We ran r2SCAN on YMnAl5 (space group P4/mmm, tetragonal) and found that its Y 4d orbital occupancy per atom is 2.6, its occupied Y 4d band centre relative to E_F is -2.45 eV, its Mn 3d orbital occupancy per atom is 6.0, its occupied Mn 3d band centre relative to E_F is -2.08 eV, its Al 3p orbital occupancy per atom is 2.1 and its occupied Al 3p band centre relative to E_F is -3.10 eV.